| Formula | Space group | Method | Result |
|---|---|---|---|
| La₂YScO₆ | No. 1 | SevenNet-0 (machine-learned potential) | unit-cell volume (20 atoms) 318.4 Å³ |
| NbTi₂ | No. 227 | SevenNet-l3i5 (machine-learned potential) | volume of the conventional unit cell (Z = 8) 423.0 Å³; volume per atom 17.63 Å³ |